Computed values

Q: What does r²SCAN+U with independent particles and r²SCAN+U's gap, where absorption reaches 1 per μm give for stoiberite (Cu5O10V2) (remark: by direct transitions alone, 0.44 eV above the indirect gap)?
A: The absorption onset (α = 1 μm⁻¹) is 1.89 eV.

Task: estimate the r²SCAN result for the (100) facet of Ni4ScSi4Zr2 (Immm) (top layer Ni4ScSi4Zr2, then Ni4ScSi4Zr2).
Answer: work function φ 4.32 eV